AgIn5Se4S4 (P-42m, #111); r2SCAN+rVV10; NN In–S separation: 2.48 angstrom; NN In–Se separation: 2.55 angstrom; NN Ag–Se separation: 2.63 angstrom
CeCd3 (Fm-3m); r²SCAN; dNN(Cd–Cd): 3.16 angstrom; NN Ce–Cd separation: 3.16 angstrom
K2Cu3InF12 (C2/m); r²SCAN; NN Cu–F separation: 1.87 angstrom; NN In–F separation: 2.01 angstrom; NN K–F separation: 2.57 angstrom
CaAl2Te4 (Cccm, #66); r2SCAN+rVV10; NN Al–Te separation: 2.62 angstrom; NN Ca–Te separation: 3.38 angstrom
TmRh2Si2 (I4/mmm); r²SCAN; NN Rh–Si separation: 2.38 angstrom; NN Tm–Si separation: 3.08 angstrom
Sr2Cu5Zn5 (Pmmm, #47); r²SCAN; NN Cu–Zn separation: 2.53 angstrom; dNN(Zn–Zn): 2.60 angstrom; NN Sr–Zn separation: 3.05 angstrom
Ac2TiVS6 (P21/c, #14); r²SCAN; NN Ti–S separation: 2.41 angstrom; NN V–S separation: 2.46 angstrom; NN Ac–S separation: 2.98 angstrom
InAlS3 (Cmc21); r2SCAN+rVV10; NN In–S separation: 2.39 angstrom; NN Al–S separation: 2.40 angstrom
TiMo7 (P4/mmm, #123); r²SCAN; dNN(Mo–Mo): 2.72 angstrom; NN Ti–Mo separation: 2.73 angstrom
K3HoOs2O9 (P-3m1, #164); r²SCAN; NN Os–O separation: 1.87 angstrom; NN Ho–O separation: 2.20 angstrom; NN K–O separation: 2.79 angstrom
Na2GePoO6 (P-31c); r²SCAN; NN Ge–O separation: 1.91 angstrom; NN Po–O separation: 2.06 angstrom; NN Na–O separation: 2.31 angstrom
TiNbGaC (P63mc, #186); r²SCAN; NN Ti–C separation: 2.10 angstrom; NN Nb–C separation: 2.19 angstrom; NN Ti–Ga separation: 2.80 angstrom
PrPt2B2C (I4/mmm, #139); r²SCAN; NN B–C separation: 1.48 angstrom; NN Pt–B separation: 2.28 angstrom; NN Pr–C separation: 2.73 angstrom
Sr3NpO6 (R-3); r²SCAN; NN Np–O separation: 2.07 angstrom; NN Sr–O separation: 2.46 angstrom
Rb3CdNp2O9 (P3m1, #156); r2SCAN+U; NN Np–O separation: 1.96 angstrom; NN Cd–O separation: 2.29 angstrom; NN Rb–O separation: 3.00 angstrom
ScZnSn (P63/mmc, #194); r²SCAN; NN Zn–Sn separation: 2.63 angstrom; NN Sc–Zn separation: 3.11 angstrom